Computed values

BiGe3In (P21/m)
functional: r2SCAN+rVV10
net magnetic moment: 0.00 μB per formula unit

GeNaSbTe3 (P3m1)
functional: r2SCAN+rVV10
total magnetic moment per formula unit: 0.00 μ_B

Ba2GaS5Ti (Cmc21)
functional: r2SCAN+rVV10
net moment: 0.00 μB/formula unit

Gd3O12Sc4Y (Pm)
functional: PBEsol
remark: another spin order may be lower
net moment: 21.0 μB/formula unit

TaIr3B2 (P6/mmm)
functional: PBE
total magnetic moment: 0.00 μB/formula unit

Bi10Te3 (R-3m)
functional: r2SCAN+rVV10
total magnetic moment: 0.00 μB per formula unit

CaHg2O6Pt3 (P-3m1)
functional: r2SCAN+rVV10
total spin moment: 0.00 μB/formula unit

Cs3K (P63/mmc)
functional: r2SCAN+rVV10
total magnetic moment per formula unit: 0.00 μB

Ta2O5 (Cmmm)
functional: r2SCAN
total magnetic moment: 0.00 μB per formula unit

CdSiAs2 (P-4m2)
functional: r2SCAN+rVV10
magnetic moment per formula unit: 0.00 μB

Al2As2GaLiSe2 (P-4m2)
functional: r2SCAN
net magnetic moment: 0.00 μB/formula unit

PbVO3 (P4mm)
functional: r2SCAN+U
total spin moment: 0.00 μB/formula unit

FeMg4O5 (C2/m)
functional: r2SCAN+U+rVV10
magnetic moment: 0.00 μB per formula unit

Ti5B2Te (I4/mcm)
functional: r2SCAN
magnetic moment: 0.61 μB per formula unit

TiMoAl2Si2 (Amm2)
functional: r2SCAN
total magnetic moment per formula unit: 0.00 μ_B

AgBa6Rh2 (P-31m)
functional: r2SCAN
remark: the magnetic order is undecided
net moment per formula unit: 0.33 μB